Simulation summary

* GaLiNa2F6 (P2_1/c): r²SCAN shifted to the HSE06 gap n(0) 1.39, high-frequency relative permittivity 1.94, RI at 589 nm 1.40, birefringence in the long-wavelength limit 0.001, refractive-index anisotropy at 589 nm 0.001, Abbe value 110
* Fr2BiCuCl6 (Fm-3m): r²SCAN shifted to the HSE06 gap + SOC n(0) 2.24, high-frequency relative permittivity 5.03, RI at 589 nm 2.64, absorption threshold for vertical transitions at α = 1 μm⁻¹ 2.37 eV, calculated absorption edge offset above Eg 0.62 eV, absorption threshold for vertical transitions at α = 10 μm⁻¹ 2.55 eV
* Na2SrUBr8 (P2/m): r²SCAN+U shifted to the HSE06 gap n(0) 1.75, high-frequency relative permittivity 3.05, RI at 589 nm 1.79, birefringence in the long-wavelength limit 0.042, refractive-index anisotropy at 589 nm 0.047, Abbe value 23
* TiCeBa2O6 (C2/m): r²SCAN shifted to the HSE06 gap n(0) 2.13, high-frequency relative permittivity 4.56, RI at 589 nm 2.20, birefringence in the long-wavelength limit 0.003, refractive-index anisotropy at 589 nm 0.004, Abbe value 24